Q: What does r2SCAN give for ScSe2 (C2/m) (300 K)?
A: The lattice contribution to the thermal conductivity is 4.8 W/mK, the lattice thermal conductivity without isotope scattering is 4.9 W/mK, the κ_lat (grain size 100 nm) is 3.2 W/mK, the lattice heat diffusivity is 2.9 mm²/s, the isochoric heat capacity per unit volume is 1.69 MJ/(m³ K) and the heat-capacity-weighted anharmonic phonon linewidth as a percentage of frequency is 1.9.